DFT results

Compound  Symmetry  Theory  Remark  Result  experiment
ordered SrHf0.25Zr0.75O3  P-1  r²SCAN  -  energy above the ground-state hull 0.0 meV per atom; E_coh per atom 6.84 eV atom⁻¹; crystal density 5.97 g/cc; DFT+SOC formation energy -3.607 eV atom⁻¹  -
Ag3RbTeSe  C2/m  r²SCAN+rVV10  -  energy above the ground-state hull 32 meV per atom; E_coh per atom 3.05 eV atom⁻¹; crystal density 6.45 g/cc; DFT+SOC formation energy -0.458 eV atom⁻¹  -
SnBeK2S4  I-4  r²SCAN+rVV10  -  energy above the ground-state hull 28 meV per atom; E_coh per atom 3.80 eV atom⁻¹; crystal density 2.85 g/cc; DFT+SOC formation energy -1.106 eV atom⁻¹  -
TiF4  C2/c  r²SCAN+rVV10  -  energy above the ground-state hull 28 meV per atom; E_coh per atom 5.32 eV atom⁻¹; crystal density 3.23 g/cc  TiF4 (Pnma): cohesive energy 5.06 eV per atom (heats of formation), density 2.798 g/cm³ (293.7 K)
Li8P2Se  Immm  r²SCAN  -  energy above the ground-state hull 39 meV per atom; E_coh per atom 2.92 eV atom⁻¹; crystal density 2.05 g/cc  -
Sn2TlKF6  C2/c  r²SCAN  -  energy above the ground-state hull 42 meV per atom; E_coh per atom 3.91 eV atom⁻¹; crystal density 4.88 g/cc; DFT+SOC formation energy -2.410 eV atom⁻¹  -
HgAlIO6  P-31c  r²SCAN  -  energy above the ground-state hull 0.0 meV per atom; E_coh per atom 3.65 eV atom⁻¹; crystal density 6.84 g/cc; DFT+SOC formation energy -1.146 eV atom⁻¹  -
BiAl2Se4  P4/nnc  r²SCAN+rVV10  -  energy above the ground-state hull 0.0 meV per atom; E_coh per atom 3.83 eV atom⁻¹; crystal density 5.09 g/cc; DFT+SOC formation energy -0.827 eV atom⁻¹  -
BiTeO4F  C2/m  r²SCAN  -  energy above the ground-state hull 138 meV per atom; E_coh per atom 3.65 eV atom⁻¹; crystal density 5.72 g/cc; DFT+SOC formation energy -1.163 eV atom⁻¹  -
C18H30Ag6N4O18S2  P-1  r²SCAN+rVV10  -  energy above the ground-state hull 190 meV per atom; E_coh per atom 4.45 eV atom⁻¹; crystal density 2.91 g/cc  -
Be3YP3  R-3  r²SCAN  -  energy above the ground-state hull 0.0 meV per atom; E_coh per atom 4.45 eV atom⁻¹; crystal density 3.04 g/cc  -
UBiBa2Se6  P2_1/c  r²SCAN+rVV10  -  energy above the ground-state hull 6 meV per atom; E_coh per atom 4.50 eV atom⁻¹; crystal density 6.37 g/cc; DFT+SOC formation energy -1.553 eV atom⁻¹  -
quadruple perovskite Fe4Cu3SmO12  -  r²SCAN+U  4f levels left out  energy above the ground-state hull 6 meV per atom; crystal density 6.24 g/cc; net non-4f magnetic moment 0.00 μB per formula unit  -
MoCsF7  Pa-3  r²SCAN  -  energy above the ground-state hull 0.0 meV per atom; E_coh per atom 4.24 eV atom⁻¹; crystal density 4.03 g/cc  -
Fr2LiLaI6  Fm-3m  r²SCAN+rVV10  -  energy above the ground-state hull 3 meV per atom; crystal density 5.05 g/cc; DFT+SOC formation energy -1.674 eV atom⁻¹  -
Ra(OH)Cl  Pnma  r²SCAN  -  energy above the ground-state hull 0.0 meV per atom; E_coh per atom 4.27 eV atom⁻¹; crystal density 5.90 g/cc; DFT+SOC formation energy -2.282 eV atom⁻¹  -